Task: estimate the r2SCAN+rVV10 result for the WSSe monolayer (S side down)/1T-TaS2 interface.
Answer: work per unit area to rigidly separate the interface 0.309 J/m2, interfacial spacing 3.24 angstrom and contact work function 5.19 eV

Q: What does r2SCAN+rVV10 give for the BiOCl monolayer/TaSe2 interface?
A: The work per unit area to rigidly separate the interface is 0.228 J/m2, the interfacial spacing is 3.30 angstrom and the contact work function is 5.59 eV.

Task: estimate the r2SCAN+rVV10 result for the MoSe2 monolayer/Ti2CCl2 interface.
Answer: work per unit area to rigidly separate the interface 0.282 J/m2, interfacial spacing 3.37 angstrom, contact work function 4.62 eV and vacuum level shift on adding the 2D layer 0.117 eV

Q: What does r2SCAN+rVV10 give for the h-BN monolayer/Sb (0001) interface?
A: The work per unit area to rigidly separate the interface is 0.223 J/m2, the interfacial spacing is 3.631 angstrom, the contact work function is 4.284 eV and the vacuum level shift on adding the 2D layer is -0.238 eV.

Task: estimate the r2SCAN+rVV10 result for monolayer GeS on Ga(010) (remark: the sheet didn't stay whole).
Answer: work per unit area to rigidly separate the interface 1.02 J/m2, interfacial spacing 2.42 angstrom, contact work function 4.84 eV and vacuum level shift on adding the 2D layer -0.530 eV

Task: estimate the r2SCAN+rVV10 result for monolayer TiS3 on TaC(100) (remark: the sheet didn't stay whole).
Answer: work per unit area to rigidly separate the interface 1.03 J/m2, interfacial spacing 2.89 angstrom, contact work function 3.67 eV and vacuum level shift on adding the 2D layer 1.16 eV

Q: What does r2SCAN+rVV10 give for monolayer SnSe2 on Ag(100)?
A: The work per unit area to rigidly separate the interface is 1.153 J/m2, the interfacial spacing is 2.304 angstrom, the contact work function is 4.282 eV and the vacuum level shift on adding the 2D layer is 0.757 eV.

Q: What does r2SCAN+rVV10 give for the GaS monolayer/TiN (110) interface (remark: the sheet didn't stay whole)?
A: The work per unit area to rigidly separate the interface is 1.758 J/m2, the interfacial spacing is 2.358 angstrom, the contact work function is 3.096 eV and the vacuum level shift on adding the 2D layer is 1.459 eV.

Q: What does r2SCAN+rVV10 give for the MoSSe monolayer (S side down)/Sb (0001) interface?
A: The work per unit area to rigidly separate the interface is 0.265 J/m2, the interfacial spacing is 3.38 angstrom, the contact work function is 4.21 eV and the vacuum level shift on adding the 2D layer is -0.351 eV.

Q: What does r2SCAN+rVV10 give for the α-In2Se3 monolayer (octahedral In down)/TiS2 interface?
A: The work per unit area to rigidly separate the interface is 0.248 J/m2, the interfacial spacing is 3.28 angstrom, the contact work function is 6.00 eV and the vacuum level shift on adding the 2D layer is -1.51 eV.

Q: What does r2SCAN+rVV10 give for the Bi2Te3 monolayer/RhTe2 interface?
A: The work per unit area to rigidly separate the interface is 0.320 J/m2, the interfacial spacing is 3.27 angstrom and the contact work function is 5.20 eV.

Q: What does r2SCAN+rVV10 give for the MoSSe monolayer (Se side down)/Nb (110) interface?
A: The work per unit area to rigidly separate the interface is 1.70 J/m2, the interfacial spacing is 2.40 angstrom, the contact work function is 4.72 eV and the vacuum level shift on adding the 2D layer is 0.450 eV.